Task: estimate the r2SCAN meta-GGA result for tetragonal GaMnNi2 in I4/mmm.
Answer: electronic contribution to the heat capacity 1.2 J/(mol K)

Q: What does r2SCAN meta-GGA give for hexagonal Al5Ba4 in P63/mmc?
A: The electronic contribution to the heat capacity is 2.7 J/(mol K).

Q: What does r2SCAN meta-GGA give for tetragonal Zn2BaSi2 in I4/mmm?
A: The electronic contribution to the heat capacity is 0.5 J/(mol K).